First-principles data

V$_{3}$Fe$_{5}$ (No. 229) by DFT (r2SCAN) → 3d-projected electron count per V site in the occupied bands 3.9, barycentre of the filled part of the V 3d band referenced to the Fermi energy -2.56 eV, 3d-projected electron count per Fe site in the occupied bands 6.8, barycentre of the filled part of the Fe 3d band referenced to the Fermi energy -2.93 eV
Ta6GaSb (Pm-3) by DFT (r2SCAN) → 5d-projected electron count per Ta site in the occupied bands 4.1, barycentre of the filled part of the Ta 5d band referenced to the Fermi energy -1.96 eV, 4s-projected electron count per Ga site in the occupied bands 1.1, barycentre of the filled part of the Ga 4s band referenced to the Fermi energy -7.23 eV, 4p-projected electron count per Ga site in the occupied bands 2.6, barycentre of the filled part of the Ga 4p band referenced to the Fermi energy -2.84 eV
VMnPd$_{4}$ (No. 47) by DFT (r2SCAN) → 3d-projected electron count per V site in the occupied bands 3.7, barycentre of the filled part of the V 3d band referenced to the Fermi energy -1.79 eV, 3d-projected electron count per Mn site in the occupied bands 5.4, barycentre of the filled part of the Mn 3d band referenced to the Fermi energy -3.26 eV, 4d-projected electron count per Pd site in the occupied bands 9.3, barycentre of the filled part of the Pd 4d band referenced to the Fermi energy -3.10 eV
Rb2ZnSi3O8 (P1) by DFT (r2SCAN) → 4p-projected electron count per Rb site in the occupied bands 6.0, normalized first moment of the occupied Rb 4p projected density of states about the VBM -8.93 eV, 3d-projected electron count per Zn site in the occupied bands 9.9, normalized first moment of the occupied Zn 3d projected density of states about the VBM -3.50 eV, 3p-projected electron count per Si site in the occupied bands 0.9, normalized first moment of the occupied Si 3p projected density of states about the VBM -4.80 eV
Zr$_{2}$Au$_{3}$Al (No. 69) by DFT (r2SCAN) → 4d-projected electron count per Zr site in the occupied bands 3.2, barycentre of the filled part of the Zr 4d band referenced to the Fermi energy -2.35 eV, 5d-projected electron count per Au site in the occupied bands 9.5, barycentre of the filled part of the Au 5d band referenced to the Fermi energy -5.34 eV, 3p-projected electron count per Al site in the occupied bands 2.6, barycentre of the filled part of the Al 3p band referenced to the Fermi energy -3.40 eV
FeNi2RhN (P4/mmm) by DFT (r2SCAN) → 3d-projected electron count per Fe site in the occupied bands 6.4, barycentre of the filled part of the Fe 3d band referenced to the Fermi energy -3.44 eV, 3d-projected electron count per Ni site in the occupied bands 8.7, barycentre of the filled part of the Ni 3d band referenced to the Fermi energy -2.06 eV, 4d-projected electron count per Rh site in the occupied bands 8.4, barycentre of the filled part of the Rh 4d band referenced to the Fermi energy -2.24 eV
Cr3O8 (C2/m) by r2SCAN+U+rVV10 → 3d-projected electron count per Cr site in the occupied bands 3.9, normalized first moment of the occupied Cr 3d projected density of states about the VBM -3.84 eV, 2p-projected electron count per O site in the occupied bands 4.6, normalized first moment of the occupied O 2p projected density of states about the VBM -2.75 eV
Rb$_{3}$Ca$_{2}$PaSe$_{6}$ (No. 12) by r2SCAN+rVV10 → 4p-projected electron count per Rb site in the occupied bands 6.0, normalized first moment of the occupied Rb 4p projected density of states about the VBM -10.09 eV, 6d-projected electron count per Pa site in the occupied bands 2.8, 5f-projected electron count per Pa site in the occupied bands 1.7, normalized first moment of the occupied Pa 5f projected density of states about the VBM -0.55 eV, 4p-projected electron count per Se site in the occupied bands 5.0